Simulation summary

## ordered Na0.5Li0.5Cl0.5Br0.5 in R3m, #160, -2.25% uniaxial strain along [0001]
DFT-PBE results
electron effective mass: 0.39 m_0